First-principles data

[HSE06] monoclinic Ba3SrZn2As2Sb2 (space group Pm): cell volume = 345.1 Å³, number of formula units Z = 1
[rev-vdW-DF2] tetragonal Sc2FeAl4Ge2 (space group I4/mmm): cell volume = 306.8 Å³, number of formula units Z = 2
[PET-MAD-S 1.6 (machine-learned potential)] Ca2NF (space group I41/amd): cell volume (16 atoms) = 246.2 Å³
[r2SCAN] Rb2TeBr4I2 (space group I4/m): cell volume = 703.5 Å³, number of formula units Z = 2
[r2SCAN] tetragonal Sr2CuGa7 (space group P4mm): cell volume (10 atoms) = 202.4 Å³
[LDA] TiTaPtAl3 (space group Amm2): cell volume (Z = 2) = 180.3 Å³, volume per atom = 15.02 Å³
[PBE] orthorhombic SiC (space group Amm2): cell volume (16 atoms) = 179.2 Å³
[BEEF-vdW] orthorhombic LaPtGa2 (space group Cmcm): cell volume = 351.1 Å³, number of atoms in the cell = 16
[r2SCAN] cubic TbB6 (space group Pm-3m): cell volume = 68.32 Å³, number of atoms in the cell = 7
[r2SCAN] tetragonal TaMo7 (space group P4/mmm): cell volume = 127.1 Å³, number of atoms in the cell = 8
[PBEsol] wurtzite SiGe (space group P63mc): cell volume = 84.76 Å³, number of formula units Z = 2
[r2SCAN] tetragonal MnGaSi (space group P4/mmm): cell volume = 83.40 Å³, number of atoms in the cell = 6
[r2SCANh] InGa3N4 (space group P-43m): cell volume = 98.00 Å³, number of atoms in the cell = 8
[r2SCAN+rVV10] orthorhombic GdSeI (space group Pmmn): cell volume = 215.6 Å³, number of atoms in the cell = 6
[SevenNet-l3i5 (machine-learned potential)] cubic Y3GaC (space group Pm-3m): cell volume (Z = 1) = 115.6 Å³
[r2SCAN] tetragonal Pt2CuGa (space group I4/mmm): cell volume = 111.4 Å³, number of atoms in the cell = 8, volume per atom = 13.93 Å³